monoclinic C10H10Fe [P21/c, no. 14], at 2 GPa
functional: r²SCAN+D3(BJ)
largest Fe–ligand distance in the first coordination shell: 2.032 angstrom
volumetric strain: -10.97 %

orthorhombic Nb8Fe [Fmmm, no. 69]
functional: r²SCAN
largest Fe–ligand distance in the first coordination shell: 2.769 angstrom